First-principles data

P63/mmc Tl(10-11) deposited on R-3m CdCl2(0001) by r2SCAN+rVV10 (remark: this method failed a lab check: work of separation) => W_sep 0.272 J/m2
F-43m NiMnSb(111) on Pm-3n Nb3Ge(111) by r2SCAN+rVV10 => W_sep 3.23 J/m2, smallest cross-interface atomic separation 2.61 Å, work function difference (film minus the substrate) -0.27 eV
Pnma BaSi2O5(100) deposited on P-421m BaS3(101) by r2SCAN+rVV10 => W_sep 0.58 J/m2, smallest cross-interface atomic separation 2.62 Å, dipole potential step across the interface -0.79 eV
P63mc PbI2(0001) [4H polytype] on Pm-3m ScF3(110) by r2SCAN+rVV10 => W_sep 0.11 J/m2, smallest cross-interface atomic separation 3.36 Å, dipole potential step across the interface -0.11 eV